DFT results

CZTS (I-42m) | DFT-PBEsol | unit cell volume: 310.9 Å³ | number of atoms in the cell: 16
HfNi3Zn2 (P-3m1) | PET-OMat-S (machine-learned potential) | unit cell volume (12 atoms): 159.8 Å³
zinc sulfide (P63/mmc) | PBE+D3(BJ) | unit cell volume (Z = 2): 64.61 Å³
ordered AuGaSe1.5Te0.5 (R3m) | rVV10 | unit cell volume (hexagonal axes, 24 atoms): 675.2 Å³
PbGe5 (P-4m2) | DFT-r2SCAN | unit cell volume: 308.1 Å³ | number of atoms in the cell: 12
Mo2Ni6Ir (Fmmm) | DFT-r2SCAN | unit cell volume: 432.0 Å³ | number of formula units Z: 4
ordered Zn0.75Hg0.25S0.25Se0.25Te0.5 (Fmm2) | DFT-PBEsol | unit cell volume: 1646 Å³ | number of atoms in the cell: 64 | volume per atom: 25.72 Å³
Au2CuAg5 (I4/mmm) | DFT-r2SCAN | unit cell volume: 266.6 Å³ | number of atoms in the cell: 16 | volume per atom: 16.66 Å³
iron diarsenide (Pnnm) | PET-OMat-S (machine-learned potential) | unit cell volume: 91.84 Å³ | number of formula units Z: 2
In2H2Cl3F (Fmmm) | DFT-PBEsol | unit cell volume (Z = 4): 714.3 Å³
NiSi2 (I4/mcm) | DFT-HSE06 | unit cell volume: 145.6 Å³ | number of formula units Z: 4
YCoSi (Pnma) | DFT-r2SCAN | unit cell volume (Z = 4): 201.5 Å³
Mg2Mn2S3Se (Cm) | DFT-PBEsol | unit cell volume: 352.9 Å³ | number of formula units Z: 2
Sc10C5Sb4HF (P-3m1) | DFT-r2SCAN | unit cell volume (42 atoms): 688.8 Å³
Li2Co2(PO4)(P2O7) (Cm) | r2SCAN+U | unit cell volume (36 atoms): 386.6 Å³
rhombohedral germanium telluride | DFT-PBEsol | unit cell volume (hexagonal axes): 157.1 Å³ | number of atoms in the cell: 6 | volume per atom: 26.18 Å³
ordered In0.8Al0.2Sb (R3m) | BEEF-vdW | unit cell volume (hexagonal axes, 30 atoms): 1078 Å³
CuAuO2 (R-3m) | SevenNet-0 (machine-learned potential) | unit cell volume (hexagonal axes): 168.3 Å³ | number of atoms in the cell: 12 | volume per atom: 14.02 Å³
NbMoS3Se (P3m1) | GFN1-xTB (tight binding) (remark: doubtful: it relaxed to a cell whose proportions differ from the given one's by over 8%) | unit cell volume: 103.8 Å³ | number of atoms in the cell: 6
Sc3Al2N5 (I4/mmm) | DFT-PBEsol | unit cell volume: 204.2 Å³ | number of formula units Z: 2
SnNi4S4 (I-42m) | DFT-r2SCAN | unit cell volume: 295.0 Å³ | number of atoms in the cell: 18
Cu8Li5Zn (C2/m) | DFT-PBEsol | unit cell volume (Z = 2): 332.7 Å³
platinum ditelluride (P63mc) | r2SCAN+rVV10 | unit cell volume: 159.2 Å³ | number of atoms in the cell: 6
Sc3As2S (P-3m1) | revTPSS | unit cell volume: 116.4 Å³ | number of atoms in the cell: 6 | volume per atom: 19.40 Å³